cubic Co7NiSi16 (Fm-3m, No. 225) was studied in r2SCAN, where its mean linear CTE at 300 K equals 8.2 10⁻⁶/K, its average linear thermal expansion coefficient between 300 and 1000 K equals 9.3 10⁻⁶/K, its full-QHA average linear expansion coefficient α at 300 K equals 8.5 10⁻⁶/K, its average Gruneisen parameter at 300 K equals 1.67, its (∂P/∂T)_V at 300 K equals 4.7 MPa/K and its zero-point lattice expansion ΔV/V equals 0.64 % of volume.
hexagonal Ta5N6 (P6_3/mcm, No. 193) was studied in r2SCAN, where its mean linear CTE at 300 K equals 5.6 10⁻⁶/K, its average linear thermal expansion coefficient between 300 and 1000 K equals 6.8 10⁻⁶/K, its full-QHA average linear expansion coefficient α at 300 K equals 5.8 10⁻⁶/K, its average Gruneisen parameter at 300 K equals 1.83, its (∂P/∂T)_V at 300 K equals 5.1 MPa/K and its zero-point lattice expansion ΔV/V equals 0.55 % of volume.